DFT results

At the r2SCAN+rVV10 level, rhombohedral Cs₂SrU₃Se₈ (R3m, no. 160) shows a valence band edge splitting ΔEv between spin channels of 1.31 eV and an energy of the other spin channel's band edge above the conduction band minimum of 1.12 eV.